Simulation summary

[r2SCAN+rVV10] δ-Ni2Si(001) on top of tetragonal TeO2(100) (remark: this method failed a lab check: work of separation): work of separation = 2.01 J/m²
[HSE06 hybrid DFT] Ga6InP5As2 in R3m, -2.25% uniaxial strain along [11-20] (remark: without LO-TO splitting): highest zone-center phonon frequency = 389 cm-1
[r2SCAN meta-GGA] Al4Ca in I4/mmm, Cd_Ca defect, 1 in 9: lattice constant a = 4.300 Å, lattice constant c = 11.32 Å, mean distance from the doped site to its 16 nearest neighbours = 3.410 Å, change in volume per atom = -0.401 %
[r2SCAN meta-GGA] Hf3N(10-14) in R-3m: work function = 4.17 eV
[r2SCAN meta-GGA] Ir2RbB2 in I4/mmm: contrast of the reflectance between polarisations at 633 nm = 11 points, mean ε2 of the transitions between bands from 800 to 2500 nm = 1.4, mean absorption of a small sphere in water from 700 to 1350 nm = 8.8 μm² per μm³, mean absorption of a small sphere in water from 400 to 700 nm = 12.9 μm² per μm³
[SCAN+rVV10] Mg2SiO4 in P-3m1: computed widest gap near the Fermi level = 5.609 eV, computed gap between filled and empty levels = 5.609 eV; vs observed: Mg2SiO4 (forsterite, Pnma): band gap = 8.8 eV (298 K, approximate value)
[r2SCAN+SOC] C22H16N2O8 in P-1: valence spin splitting = 0.00 meV, valence spin splitting coefficient α = 0.00 eV Å, conduction spin splitting = 0.00 meV, conduction spin splitting coefficient α = 0.00 eV Å
[r2SCAN meta-GGA] AgMnLa2As2O2 in P-4m2: plasma frequency = 2.01 eV, rms Fermi velocity = 3.32 ×10⁵ m/s, resistivity times mean free path = 44.2 ×10⁻¹⁶ Ω m², lowest plasma frequency = 1.06 eV, highest plasma frequency = 2.34 eV, resistivity times mean free path along best axis = 33.1 ×10⁻¹⁶ Ω m²
[HISS] Al5Cu2Ru3 in P4/mmm: density of states within about 0.2 eV of the Fermi level = 0.229 states/eV per atom
[r2SCAN+rVV10] GaLa4Se2S in P2/m: mean Bader charge (La) = 1.54 e, mean Bader charge (Ga) = -1.76 e, mean Bader charge (Se) = -1.44 e, mean Bader charge (S) = -1.52 e
[r2SCAN+rVV10] C9H12N2O3 in P-1: electrons per atom (filled shells, C 2p) = 2.6, band centre from the valence band top (filled shells, C 2p) = -5.21 eV, electrons per atom (filled shells, H 1s) = 0.6, band centre from the valence band top (filled shells, H 1s) = -5.87 eV, electrons per atom (filled shells, O 2p) = 4.6, band centre from the valence band top (filled shells, O 2p) = -4.06 eV
[r2SCAN meta-GGA] PtPdGe in P63mc: lattice constant a = 4.090 Å, lattice constant c = 6.620 Å, density = 12.96 g/cm³, mean distance to the nearest neighbour = 2.506 Å